Computed values

Crystal	Space group	Theory	Energy required to separate the solid into free neutral atoms [eV/atom]	lab value
CsGeB3O7	Pna21, orthorhombic	r2SCAN	5.99	-
monoclinic molybdenum dioxide	P21/c, monoclinic	r2SCAN+rVV10	6.06	cohesive energy = 6.03 eV per atom (atomization enthalpy at 298 K, from measured heats, thermochemical cycle)